[r²SCAN] Rb7LiSi8 (Pa-3): mass density = 2.54 g/cc, energy relative to competing phases = -14 meV per atom, cohesive energy of the solid = 2.92 eV atom⁻¹
[r²SCAN+rVV10] alpha-CdSO4: mass density = 4.82 g/cc, energy relative to competing phases = -111 meV per atom, cohesive energy of the solid = 4.22 eV atom⁻¹ [experiment: density 4.691 g/cm³ (given as specific gravity)]
[r²SCAN+rVV10] CdAlSbTe (R3m): mass density = 5.11 g/cc, energy relative to competing phases = 15 meV per atom, cohesive energy of the solid = 2.96 eV atom⁻¹
[r²SCAN+rVV10] Ba2PtZn (R3m): mass density = 6.06 g/cc
[r²SCAN] amorphous Fe–Co–B (68 at.% Fe, 19 at.% Co and 13 at.% B) (remark: a learned potential made the glass; some cells are partly ordered): ρ = 7.67 g/cc
[r²SCAN] Fe3Ni2Cu3 (P4/mmm): mass density = 8.66 g/cc, energy relative to competing phases = 38 meV per atom, cohesive energy of the solid = 4.39 eV atom⁻¹, DOS at the Fermi level = 0.54 per eV per atom
[r²SCAN] MgZn4 (I4/m): mass density = 6.146 g/cc, avg. NN distance r_NN = 2.672 Å, unit-cell parameter a = 6.177 Å, lattice parameter c = 4.048 Å, ⟨d⟩ from the Zn site to its 12 NNs = 2.794 Å
[r²SCAN] amorphous Co–Y–Si–P (62 at.% Co, 8 at.% Y, 6 at.% Si and 24 at.% P) (remark: a learned potential made the glass): ρ = 7.098 g/cc, formation energy = -0.390 eV atom⁻¹
[r²SCAN+rVV10] pyrite-type MgSe2 (Pa-3): mass density = 4.53 g/cc, energy relative to competing phases = -23 meV per atom, cohesive energy of the solid = 3.40 eV atom⁻¹
[r²SCAN+rVV10] Hg3O2(SO4) (P31): mass density = 8.50 g/cc, energy relative to competing phases = -42 meV per atom, cohesive energy of the solid = 3.17 eV atom⁻¹ [experiment: Hg3O2(SO4) (trigonal, P3121): density 8.52 g/cm³ (calculated from X-ray cell)]
[r²SCAN] Fe5CoGeP2 (Pm): mass density = 7.46 g/cc, energy relative to competing phases = 58 meV per atom, cohesive energy of the solid = 4.52 eV atom⁻¹, DOS at the Fermi level = 0.66 per eV per atom
[r²SCAN] Ho4GeSi3 (Pmm2): mass density = 7.92 g/cc, energy relative to competing phases = 6 meV per atom, DOS at the Fermi level = 0.44 per eV per atom
[r²SCAN+U] LiFe2TcO6 (P1): mass density = 5.08 g/cc, energy relative to competing phases = 73 meV per atom
[r²SCAN] BePdF6 (P21/c): mass density = 4.04 g/cc, energy relative to competing phases = 23 meV per atom, cohesive energy of the solid = 3.76 eV atom⁻¹
[r²SCAN+rVV10] Tb6CoTe2 (Pmc21), no spin: mass density = 8.96 g/cc, DOS at the Fermi level = 1.001 per eV per atom
[r²SCAN] NaSi2N3 (P61): mass density = 3.24 g/cc, energy relative to competing phases = 128 meV per atom, cohesive energy of the solid = 5.22 eV atom⁻¹